First-principles data

Task: estimate the r²SCAN result for KIn3Cr2O8(OH)6 in R-3m, no. 166.
Answer: shear modulus 27.7 GPa, Young's modulus 68.2 GPa, Poisson ratio 0.23, density 3.82 g/cm³, hydrostatic bulk modulus 39.9 GPa and universal anisotropy index 0.49

Task: estimate the r2SCAN+rVV10 result for Sr4BiPI2 in P2/m, no. 10.
Answer: formation energy -1.6 eV/atom

Task: estimate the r²SCAN result for Pt3AgZn6 in P2_1/m, no. 11.
Answer: states at the Fermi level 0.29 per eV per atom

Q: What does r²SCAN give for Tb5Au2Sb in I4/mcm?
A: The electrons per atom (filled shells, Tb 5d) is 2.2, the band centre from the Fermi level (filled shells, Tb 5d) is -1.91 eV, the electrons per atom (filled shells, Au 5d) is 9.5, the band centre from the Fermi level (filled shells, Au 5d) is -5.21 eV, the electrons per atom (filled shells, Sb 5s) is 1.5 and the band centre from the Fermi level (filled shells, Sb 5s) is -9.78 eV.

Q: What does r2SCAN+U+rVV10 give for C6H24Ba2N2NiO24 in P-1, no. 2?
A: The electrons per atom (filled shells, O 2p) is 4.8, the band centre from the valence band top (filled shells, O 2p) is -3.73 eV, the electrons per atom (filled shells, N 2p) is 1.8, the band centre from the valence band top (filled shells, N 2p) is -8.21 eV, the electrons per atom (filled shells, H 1s) is 0.4 and the band centre from the valence band top (filled shells, H 1s) is -6.69 eV.

Task: estimate the r2SCAN+rVV10 result for C2H2BrN3Zn in P2_1/c, no. 14.
Answer: quadrupole coupling size (Br) 179 MHz and highest NQR line (Br) 89.3 MHz

Task: estimate the r²SCAN result for Zr2PdAs2 in P63/mmc.
Answer: mean Bader basin volume (Zr) 14.9 Å³, mean Bader basin volume (Pd) 18.0 Å³ and mean Bader basin volume (As) 23.3 Å³

Q: What does r²SCAN give for the (010) facet of kyanite-type Al2GeO5 in P-1, no. 2 (Al2O4 termination above AlGe2O4)?
A: The empty surface states below conduction bottom is 0.16 eV and the tensile surface stress averaged over directions is -2.4 N/m.